| Formula | Symmetry | System | Functional | Remark | Surface energy per unit area [J/m^2] |
|---|---|---|---|---|---|
| Mo2W3Nb2 | R-3m | (11-20) surface plane | r2SCAN meta-GGA | - | 3.1 |
| CoWZrSi2 | I-4m2 | (100) surface plane, 7.5-Å-thick slab | DFT (PBEsol) | - | 2.2 |
| InCd2AgS4 | Cm | (001) surface plane | r2SCAN meta-GGA | may be polar | 0.5 |
| GaLaBa2Se5 | Ima2 | (001) surface plane | r2SCAN meta-GGA | - | 0.5 |
| CN | Pnnm | (010) surface plane, 10.6-Å-thick slab | BLYP+D3(BJ) | doubtful: it includes the strain energy of another functional's geometry | 2.3 |
| W3Ta2Si10 | C2/m | (20-1) surface plane | r2SCAN meta-GGA | - | 2.4 |
| InPd2 | Pnma | (100) surface plane | r2SCAN meta-GGA | - | 1.3 |
| CaIn2Sb2 | P63/mmc | (0001) surface | r²SCAN+rVV10 | - | 0.8 |